NiZnLa$_{2}$O$_{6}$ [#148]
functional: r2SCAN + SOC
valence spin splitting: 0.00 meV
valence spin splitting coefficient α: 0.00 eV Å
conduction spin splitting: 0.00 meV
conduction spin splitting coefficient α: 0.00 eV Å

1T-cobalt diselenide, freestanding sheet, 2L
functional: rVV10
cleavage energy: 0.79 J/m2

Ca$_{0.7}$Hf$_{0.3}$O$_{1.3}$ on a GaN substrate
functional: DFT (r2SCAN)
remark: a learned potential made the glass
insulator density: 4.763 g/cm³
insulator's optical permittivity: 3.315

P42/mnm MgF2(110) on C2/c Nb2O5(100)
functional: r2SCAN+rVV10
work of separation: 0.797 J/m²
shortest distance across: 2.09 Å
interface dipole: 0.453 eV

ZnC [#194]
functional: r2SCAN+rVV10
resistivity times mean free path along worst axis: 387 ×10⁻¹⁶ Ω m²

magnesium chromite (MgCr$_{2}$O$_{4}$) [#227]
functional: r2SCAN+U+rVV10
net moment: 0.00 μB/atom

calcium diantimonide (CaSb$_{2}$) [#11]
functional: HISS
remark: doubtful: it relaxed to a cell whose proportions differ from the given one's by over 8%
density of states within about 0.2 eV of the Fermi level: 0.090 states/eV per atom

Al$_{2}$Pd$_{2}$Mg [#127]
functional: DFT (r2SCAN)
energy of formation: -0.72 eV/atom

BaIrBi3 [Pmn21]
functional: r2SCAN+rVV10
plasma frequency: 2.80 eV
rms Fermi velocity: 4.01 ×10⁵ m/s
resistivity times mean free path: 28.3 ×10⁻¹⁶ Ω m²
lowest plasma frequency: 2.50 eV
highest plasma frequency: 3.15 eV
resistivity times mean free path along best axis: 22.2 ×10⁻¹⁶ Ω m²

trigonal lithium hexafluorozirconate
functional: DFT (LDA)
mean electronic relative permittivity: 2.379
long-wavelength refractive index (mean over directions): 1.542
birefringence (extraordinary less ordinary index): 0.010

Sr$_{2}$BN$_{2}$Br [#166]
functional: r2SCAN shifted to the HSE06 gap
refractive index at long wavelengths: 1.85
electronic permittivity: 3.41
refractive index at 589 nm: 1.89
birefringence at long wavelengths: 0.119
birefringence at 589 nm: 0.133
Abbe number: 30

Cr$_{2}$InFeO$_{8}$ [#12]
functional: r2SCAN+U
mean Bader charge (Fe): 1.91 e
mean Bader charge (In): 2.05 e
mean Bader charge (Cr): 2.13 e
mean Bader charge (O): -1.03 e

Sn$_{2}$In$_{3}$Au$_{4}$Sb [#156]
functional: DFT (r2SCAN)
lattice constant a: 4.547 Å
lattice constant c: 13.33 Å
density: 10.38 g/cm³
mean distance to the nearest neighbour: 2.824 Å

CuRu$_{5}$Ta$_{2}$B$_{2}$ [#127]
functional: DFT (r2SCAN)
reflectance (450 nm): 56 %
reflectance (550 nm): 55 %
reflectance (633 nm): 53 %
reflectance (650 nm): 54 %

Bi2NiTcO6 [P21/c]
functional: r2SCAN+U
hole mass (at 9° from the normal to the bc plane): 1.1 m_e
hole mass (along b): 2.1 m_e
hole mass (at 9° from c): 5.7 m_e

SrMg4Sn2 [P42/mnm]
functional: DFT (r2SCAN)
bulk modulus: 42 GPa

CeLaO$_{2}$I$_{2}$ [#99]
functional: r2SCAN+rVV10 shifted to the HSE06 gap
onset of direct absorption at 1 per μm: 3.88 eV
calculated onset above band gap: 0.37 eV
onset of direct absorption at 10 per μm: 6.88 eV
direct absorption at 589 nm: 0.00 per μm
efficiency of an ideal solar cell 0.5 μm thick by direct absorption: 0.2 %

Hf$_{3}$InS$_{6}$ [#12]
functional: r2SCAN+rVV10
density: 5.62 g/cm³
energy above competing phases: 41 meV/atom
cohesive energy: 5.70 eV/atom
states at Fermi level: 0.27 per eV per atom

Zn$_{2}$Mg$_{15}$La$_{2}$ [#166]
functional: DFT (r2SCAN)
permittivity at 633 nm (ε1): -19
permittivity at 633 nm (ε2): 21

Cs$_{9}$SbTe$_{3}$ [#221]
functional: r2SCAN+rVV10
energy of formation: -1.00 eV/atom

cotunnite-type calcium fluoride, $\mathrm{Cl_{F}}$ center, 4c site at fractional coordinates (0.48, 0.25, 0.84), growth optimized for forming this defect
functional: r2SCAN with HSE06 band edges
remark: further charges may be stable
formation energy with Fermi level in mid gap: 1.14 eV

niobium digermanide (NbGe$_{2}$) [#180]
functional: DFT (r2SCAN)
energy of formation: -0.33 eV/atom
expt.: formation enthalpy = -20.8 kcal/mol (298 K)

Mg$_{4}$Y$_{3}$Ca [#123]
functional: DFT (r2SCAN)
interband ε2 (3 eV): 8.5
interband ε2 (5 eV): 4.3

Ca$_{10}$P$_{6}$O$_{24}$S [#147]
functional: r2SCAN shifted to the HSE06 gap
refractive index at 589 nm (across c): 1.73
refractive index at 589 nm (along c): 1.74

orthorhombic BeSiN2 [Pna21]
functional: the Bethe-Salpeter equation (on r2SCAN's bands)
binding energy of the lowest singlet exciton by the Bethe-Salpeter equation: 0.341 eV
height of the lowest singlet exciton above the lowest triplet: 27.2 meV
separation of the lowest singlet from the first that isn't dark: 4 meV

C$_{13}$H$_{17}$NOS [#2]
functional: r2SCAN+rVV10
distance to the next valence band: 0.06 eV

Mg5Ta4O15 [P3c1]
functional: hybrid DFT (HSE06)
net moment: 0.00 μB/atom

Cd$_{3}$HgS$_{4}$ [#215], $\mathrm{Cr_{Cd}}$ center, at the defect's most favorable μ limit
functional: r2SCAN+rVV10 with HSE06 band edges
formation energy with Fermi level in mid gap: 1.29 eV

indium gallium zinc oxide (ZnInGaO$_{4}$) [#63], negative charge carriers (e⁻)
functional: HSE06 + SOC
Seebeck coefficient at 900 K (doping 1e+18 per cm³): -456 μV/K
Seebeck coefficient at 900 K (doping 1e+19 per cm³): -262 μV/K
Seebeck coefficient at 900 K (doping 1e+20 per cm³): -100 μV/K

SnNi$_{4}$Y [#216]
functional: DFT (r2SCAN)
interband ε2 (3 eV): 13
interband ε2 (5 eV): 9.6

Sn$_{10}$Y$_{11}$ [#139], (001)-oriented surface, Y$_{4}$Sn$_{8}$-terminated, with 4 Y beneath
functional: DFT (r2SCAN)
work function: 4.01 eV

BaSr2O3 [C2/m]
functional: MACE-MPA-0 (machine-learned potential)
volume: 18.9 Å³/atom